formula, space group, system, theory, remark, result
YSeF (yttrium selenide fluoride), "P6₃/mmc, no. 194", -, HISS, -, calculated bandgap energy 3.12 eV
AgGaP₂Se₆, "P3̄1c, no. 163", As_Se, HSE06, -, acceptor ionization energy (0/-1) 0.81 eV; transition level ε(0/-1) measured down from the CBM 0.55 eV
La₂CuAuIn₂Ga₄, "Pmm2, no. 25", 2 + 2 superlattice, PET-MAD-S 1.6 (machine-learned potential), -, volume per atom 21.3 Å^3/atom
Ca₂IrGa₇, "P4̄m2, no. 115", -, r²SCAN, -, lightness in the CIE L*a*b* color space 82; redness (a*) 0.00; b* -1; C* value in CIELAB color space 1
Zn₂GaO₂N, "Cmc2₁, no. 36", "Va_O, in equilibrium with the phases into which the crystal would decompose", r²SCAN with HSE06 band edges, further charges may be stable, "formation energy (charge +2, Fermi level at VBM) -1.59 eV; formation energy (charge +1, Fermi level at VBM) -0.08 eV; formation energy (charge 0, Fermi level at VBM) 1.22 eV"
CsK₂Cr₃Te₆, "C2/m, no. 12", spins ferromagnetic, HSE06, -, calculated bandgap energy 0.69 eV
CdZnSbAs, P212121, "start: r²SCAN, carriers: holes", "G0W0@r²SCAN, with spin-orbit coupling where it matters, at 300 K", -, p-type DOS effective mass md* at the G₀W₀ level 0.25 m_0
AgCuCdSiSe₄, "I4̄, no. 82", -, r²SCAN with spin–orbit coupling, "The undoped crystal's own electrons and holes change the coefficient by 10 μV/K or more up to 10¹⁸ per cm³ at 600 K and up to 10¹⁹ at 900 K, and the second set's often at heavier doping and lower temperature too. Those values, of which some even have their sign reversed, hang on the gap, and on giving electrons and holes the same relaxation time. r2SCAN usually makes a gap too narrow. HSE06 gives these bands a gap of 1.32 eV", "thermopower S (undoped, a direction, 600 K) -410 μV K⁻¹; thermopower S (undoped, a direction, 900 K) -270 μV K⁻¹; intrinsic c-axis thermopower at 600 K -411 μV K⁻¹; intrinsic c-axis thermopower at 900 K -277 μV K⁻¹"
CaHf(PO4)2, P-3m1, -, r²SCAN shifted to the HSE06 gap, -, "refractive index perpendicular to the c axis at 589 nm 1.70; n (E ∥ c, λ = 589 nm) 1.74"
Sr₂GeO₄ (strontium orthogermanate), "I4/mmm, no. 139", +1% biaxial strain in the (001) plane, r²SCAN, without LO-TO splitting, highest optical phonon frequency at Γ 587 1/cm
V₂IrC(112̄0) surface, "R3m, no. 160", 5.6 Å film, HSEsol, -, D(E) averaged from about 0.2 eV below to about 0.2 eV above EF 0.572 states/eV per atom
Sn₄GeS₆, "Cc, no. 9", -, r²SCAN+rVV10, elastically unstable, single-crystal elastic constant C11 40.0 GPa; single-crystal elastic constant C12 18.2 GPa; single-crystal elastic constant C13 14.1 GPa; single-crystal elastic constant C22 39.9 GPa; single-crystal elastic constant C23 11.7 GPa; single-crystal elastic constant C33 48.4 GPa
alpha-PdBi2, C2/m, -, r²SCAN, -, Drude plasma frequency 4.8 eV; rms Fermi velocity 0.79 ×10⁶ m/s; logarithmic moment ωln of the Eliashberg function 7.1 meV; root-mean-square phonon energy ħω_2 weighted by electron–phonon coupling 8.5 meV; product λ⟨ω²⟩ of electron-phonon coupling strength and mean-square phonon energy 41 meV²; median phonon energy weighted by α²F(ω)/ω 7.4 meV
CuGa₂AsSe₂, "Cmc2₁, no. 36", -, r²SCAN, -, formation energy relative to the convex hull 99 meV/atom; energy of cohesion 3.35 eV per atom; mass density 5.36 g cm⁻³
CsBaPuCl₆, "P3̄1c, no. 163", -, r²SCAN+rVV10 shifted to the HSE06 gap, -, static refractive index n(0) 1.57; ε∞ 2.47; n at 589 nm 1.59; optical birefringence (λ → ∞) 0.029; 589 nm birefringence 0.031; Abbe value 55
Sr2Ag2PAs, P-6m2, at 1 GPa, PBEsol, without LO-TO splitting, highest optical phonon frequency at Γ 233 1/cm
crystalline Ag3W on amorphous HfO2 with 4.5 O/nm² between them, -, -, r²SCAN with HSE06 band edges, a learned potential made the glass; doubtful, p-type Schottky barrier 2.71 eV
GaTeF, "Pnnm, no. 58", at 300 K, r²SCAN+rVV10, -, κL along a 1.6 W/(m·K); lattice thermal conductivity along the b axis 0.99 W/(m·K); c-axis lattice thermal conductivity 3.1 W/(m·K)
TiMn₃, "Fm3̄m, no. 225", -, r²SCAN, -, mass density 6.13 g cm⁻³; energy of cohesion 3.62 eV per atom; density of states at the Fermi energy 0.58 per eV per atom
Mg₃Y₄Sn, "R3̄m, no. 166", -1.6% uniaxial strain along [11-20], r²SCAN, -, volume per atom 26.7 Å^3/atom
Sr₅Al₂Sn₅, "C2/m, no. 12", -, r²SCAN, -, 4d-projected local density of states at the Fermi level per eV per strontium atom 0.36; 3p-projected local density of states at the Fermi level per eV per aluminum atom 0.39; 5s-projected local density of states at the Fermi level per eV per tin atom 0.016; 5p-projected local density of states at the Fermi level per eV per tin atom 0.42
Ni₄AlSi₂, "P2₁/m, no. 11", -, r²SCAN, -, electronic density of states at the Fermi level N(EF) 0.40 per eV per atom
Ir₄Ge₅, "P2₁/m, no. 11", -, r²SCAN, -, n(Ir 5d) per atom summed over filled states 8.1; Ir 5d-band center vs. EF (occupied states) -3.17 eV; n(Ge 4s) per atom summed over filled states 1.4; Ge 4s-band center vs. EF (occupied states) -9.46 eV; n(Ge 4p) per atom summed over filled states 2.6; Ge 4p-band center vs. EF (occupied states) -4.52 eV
perovskite YTiO₃, -, -, RPBE, "the same as without the splitting, since it is a metal in RPBE", top Γ-point phonon frequency ν_max with the long-range dipole-dipole (LO-TO) correction 490 1/cm
Ni₃AuN, "Cmmm, no. 65", -, r²SCAN, -, bare conduction-electron plasma energy Ep 2.86 eV; lowest of the three principal unscreened plasma energies 2.36 eV; solar-weighted absorptance of an optically thick sample 44 %; visible light transmittance of a 10 nm film 35 %; hyperbolic window width 0.00 eV; average interband ε₂ between 800 and 2500 nm 40
Zr3Ir2PdIn2Al, Amm2, -, r²SCAN, -, n(In 5s) per atom summed over filled states 1.1; In 5s-band center vs. EF (occupied states) -6.28 eV; n(In 5p) per atom summed over filled states 2.4; In 5p-band center vs. EF (occupied states) -2.87 eV; n(Al 3p) per atom summed over filled states 2.3; Al 3p-band center vs. EF (occupied states) -3.08 eV
ordered Cd₀.₅Zn₀.₅S, "Pna2₁, no. 33", "Hᵢ, in the growth that favours it most", r²SCAN with HSE06 band edges, -, "formation energy (charge +1, Fermi level at VBM) 0.23 eV; formation energy (charge -1, Fermi level at VBM) 4.42 eV"
Rb₂WCl₆(110) surface, "C2/m, no. 12", "outermost layer RbCl₃, subsurface W", r²SCAN+U+rVV10, -, surface energy σ 0.16 J/m^2
"amorphous W–Ta–Ir alloy (54 at.% W, 38 at.% Ta and 8 at.% Ir)", -, -, r²SCAN, a learned potential made the glass; some cells are partly ordered, resistivity ρ at room temperature (Kubo-Greenwood) 150 μΩ cm
CuAu-ordered GaAs₀.₅P₀.₅, -, -, r²SCAN, -, sum of the elastic compliance constants s11 and s12 at 0 K 7.32 1/TPa; elastic compliance S13 at 0 K -3.07 1/TPa; elastic compliance S33 at 0 K 10.4 1/TPa
YCoIn₂, "Cmcm, no. 63", -, r²SCAN, -, "plasma energy ħω_p 2.96 eV; vF,rms 3.41 ×10⁵ m/s; product of electrical resistivity ρ and carrier mean free path λ 21.1 ×10⁻¹⁶ Ω m²; lowest free-carrier plasma energy 2.03 eV; largest principal value of ωp 4.08 eV; ρ × λ (best axis) 11.7 ×10⁻¹⁶ Ω m²"
Y₄Pt₅Zn, "C2/m, no. 12", -, r²SCAN, -, Im ε_inter at ħω = 0.5 eV 84; Im ε_inter at ħω = 0.75 eV 56; Im ε_inter at ħω = 1 eV 36; Im ε_inter at ħω = 1.25 eV 26; Im ε_inter at ħω = 1.5 eV 21; Im ε_inter at ħω = 2 eV 13